[HSE06] Hf2VW3 (space group P4/mmm), on the lattice of Ta2VW3: calculated band-gap energy = 0.00 eV
[r2SCAN] BiGa3(BO3)4 (space group No. 155): E_above_hull = 8 meV per atom, E_coh = 5.74 eV per atom, density ρ = 5.55 g/cc, formation energy E_f calculated with spin–orbit coupling (SOC) = -2.226 eV per atom
[MACE-MPA-0 (machine-learned potential)] VHfCN (space group P4/nmm): frequency of the lowest Γ-point optical mode (negative values denote imaginary frequencies) = 93.56 cm-1
[r2SCAN] Nb4Mn (space group I4/m), +3% biaxial strain in the (001) plane: frequency of the lowest Γ-point optical mode (negative values denote imaginary frequencies) = 147.2 cm-1
[r²SCAN+rVV10] Ba2NCl (space group No. 166): elastic stiffness C11 = 71.3 GPa, elastic stiffness C12 = 31.7 GPa, elastic stiffness C13 = 33.9 GPa, elastic stiffness C33 = 85.3 GPa, elastic stiffness C44 = 26.5 GPa, elastic stiffness C14 = 9.6 GPa
[r²SCAN+DMFT at 600 K, paramagnetic] Sr3LaAgMn2O9 (space group No. 150), double counting: following, kelvin: 600: energy gap from paramagnetic DMFT = 2.2 eV, maximum single-axis long-lived local moment of the paramagnetic phase from DMFT = 2.91 μB, maximum root-mean-square z component of the instantaneous local moment in DMFT = 3.11 μB
[r²SCAN+rVV10] melt-quenched amorphous C79H21 (ρ = 2.171 g/cm³) (remark: a learned potential made the glass; this method failed its lab check; its conductivities tend to be low): Allen–Feldman κ at 600 K = 2.13 W m⁻¹ K⁻¹
[r²SCAN with HSE06 band edges] sillenite Bi12TiO20, Pb(Bi) defect: zero-phonon line for electron capture in charge state 0 = 2.69 eV, reorganisation energy λ for electron capture by a centre of charge 0 = 0.83 eV, average phonon energy for electron capture in charge state 0 = 49 meV, lower-bound Huang-Rhys factor for capture of an electron by the defect with charge 0 = 17.1, classical NMP barrier (e⁻ capture, initial charge state 0) = 1.04 eV, peak emission energy Eem for electron capture at charge 0 (if radiative) = 1.86 eV
[evGW@r²SCAN] Al5P3As2 (space group R3m): calculated Eg (direct) = 3.198 eV
[r2SCAN] Y3Zn9In2 intermetallic (space group No. 71): bulk modulus B = 79 GPa
[r²SCAN with spin–orbit coupling] thallium molybdenum telluride (TlMo3Te3) (space group No. 176) (remark: The undoped crystal's own electrons and holes change the coefficient by 10 μV/K or more up to 10²⁰ per cm³ at 300 K, up to 10²⁰ at 600 K and up to 10²⁰ at 900 K, and the second set's often at heavier doping and lower temperature too. Those values, of which some even have their sign reversed, hang on the overlap, and on giving electrons and holes the same relaxation time. r2SCAN can close a real gap. HSE06 gives these bands no gap): thermoelectric power of the undoped crystal at 300 K = 26 uV/K, thermoelectric power of the undoped crystal at 600 K = 7 uV/K, thermoelectric power of the undoped crystal at 900 K = -2 uV/K
[r2SCAN] calcium ruthenium fluoride (Ca2RuF8) (space group No. 12): Néel temperature TN = 2.6 K, mean-field transition temperature TMF = 5.5 K, Curie–Weiss temperature = -7.4 K, magnon band width = 1.7 meV, maximum magnon velocity = 0.99 km/s, smallest spin wave velocity = 0.31 km/s
[PBEsol] BaFeRhP2 (space group I-4m2), (100) surface, 3.8 Å film (remark: doubtful): net magnetic moment μ = 0.39 μB/atom
[r2SCAN] Fe6CoRu intermetallic (space group No. 166): ⟨V_Bader⟩(Fe) = 11.3 Å3, ⟨V_Bader⟩(Co) = 12.2 Å3, ⟨V_Bader⟩(Ru) = 16.2 Å3
[r²SCAN+rVV10] SbNS (space group No. 14): average volume per atom = 30.4 Å^3/atom
[HSE06] ordered AgTe1.5S0.5 (space group No. 14): net magnetic moment μ = 0.00 μB/atom
[r2SCAN] Cu4O(PO4)2 (space group No. 62): E_above_hull = 7 meV per atom, E_coh = 4.74 eV per atom, density ρ = 4.49 g/cc
[MACE-MPA-0 (machine-learned potential)] Ta3Ag2 intermetallic (space group No. 139): G_VRH = 38.66 GPa, polycrystalline Young's modulus (Hill) = 104.7 GPa, elastic stiffness c11 = 192.7 GPa, elastic stiffness c12 = 144.5 GPa, elastic stiffness c13 = 114.0 GPa, elastic stiffness c33 = 104.2 GPa
[r²SCAN+rVV10] P-4m2 HgCdTe2(100) [zincblende (110)] on I-42d AgInSe2(101): interfacial work of separation = 0.525 J/m², closest atomic contact across the interface = 2.70 Å, interface dipole potential = -0.378 eV
[r2SCAN] Ni3Pd2Se8 (space group C2/m): ρ × λ (worst axis) = 33.8 ×10⁻¹⁶ Ω m²
[r2SCAN] ordered Ge0.6Sn0.4Se0.8Te0.2 (space group No. 160): average volume per atom = 26.3 Å^3/atom
[r2SCAN] lithium cuprate (space group No. 71): hole effective mass along a = 0.76 m₀, effective mass of holes in the c direction = 35 m₀
[r2SCAN] HfPd3Pt4 (space group Immm): shortest Pd–Pt distance = 2.78 Å, shortest Hf–Pd distance = 2.79 Å, closest Pt–Pt contact distance = 2.79 Å
[r²SCAN+rVV10 with HSE06 band edges] barium tritelluride (space group No. 113), Br(Te) defect, 4e site (0.2, 0.7, 0.5): PL band width W(300 K) for hole capture by the 0 state = 0.35 eV